DFT results

hexagonal Nb2ZnC (niobium zinc carbide) (space group P6_3/mmc) by rVV10 -> V/N 14.9 Å³ per atom
monoclinic Ba2PdP2O8 (space group C2/m), at a temperature of 600 K by r²SCAN -> lattice thermal conductivity κ_L of an individual 100 nm crystallite along the a axis 1.3 W m⁻¹ K⁻¹, b-axis lattice thermal conductivity of a single 100 nm grain 2.1 W m⁻¹ K⁻¹, c-axis lattice thermal conductivity of a single 100 nm grain 1.3 W m⁻¹ K⁻¹
monoclinic RbKPbS2 (rubidium potassium lead sulfide) (space group C2/m) by r2SCAN+rVV10 -> Rb 4p orbital occupancy per atom 6.0, VBM-referenced center of mass of the occupied Rb 4p partial DOS -10.61 eV, K 3p orbital occupancy per atom 6.0, VBM-referenced center of mass of the occupied K 3p partial DOS -13.62 eV, Pb 6s orbital occupancy per atom 1.8, VBM-referenced center of mass of the occupied Pb 6s partial DOS -7.23 eV
tetragonal intermetallic Mg2Cu2AgZn5 (space group P4/mbm) by r²SCAN -> unscreened free-electron (Drude) plasma energy 6.13 eV, lowest unscreened intraband plasma energy over electric-field directions 5.68 eV, lowest plasmon frequency 11.83 eV, plasmonic quality factor −ε_1/ε_2 at 633 nm 1.5, percentage of solar radiation absorbed by an opaque slab 19 %, T_vis of a 10 nm film 21 %
monoclinic Na4P2S6 (space group C2/m), hole transport by r2SCAN + spin-orbit coupling -> thermoelectric power (TEP) at 900 K with doping of 1e+18 per cubic centimetre 747 uV/K, thermoelectric power (TEP) at 900 K with doping of 1e+19 per cubic centimetre 548 uV/K, thermoelectric power (TEP) at 900 K with doping of 1e+20 per cubic centimetre 351 uV/K, thermoelectric power (TEP) at 900 K with doping of 1e+21 per cubic centimetre 158 uV/K
glassy Si0.937C0.063:H (21 at.% H, 2.117 g/cc) by r2SCAN with HSE06's shift (remark: a learned potential made the glass; this method failed a lab check: refractive index) -> index of refraction (n) for 633 nm light 3.889
Fm-3m PbS(100) on P41212 TeO2(101) by r2SCAN+rVV10 with HSE06 band edges -> ΔE_v (PbS relative to TeO2) 2.79 eV
glassy HfScON (28.2 at.% Hf, 12.1 at.% Sc, 29.8 at.% O and 29.8 at.% N) by r2SCAN+rVV10 (remark: a learned potential made the glass) -> harmonic c_V at 500 K 0.343 J g⁻¹ K⁻¹, harmonic c_V at 600 K 0.355 J g⁻¹ K⁻¹
tetragonal La2PtCu3As4 (lanthanum platinum copper arsenide) (space group P-4m2) by r²SCAN -> optical dielectric constant (real part, 633 nm) 3.9, ε″(633 nm) 21
rhombohedral Au (space group R-3m) by r²SCAN -> optical dielectric constant (real part, 633 nm) -9.7, ε″(633 nm) 1.4
rhombohedral KVSe2 (potassium vanadium selenide) (space group R-3m) by r²SCAN -> computed E_gap 0.25 eV
triclinic K2Hg2NiBr8 (potassium mercury nickel bromide) (space group P-1) by r2SCAN+U+rVV10 shifted to the HSE06 gap -> refractive index extrapolated to infinite wavelength 1.98, ε_inf 3.92, optical constant n at 589 nm 2.06, zero-frequency electronic birefringence Δn(0) 0.274, double refraction for 589 nm light 0.332, E_onset (direct absorption, α = 1/μm) 2.97 eV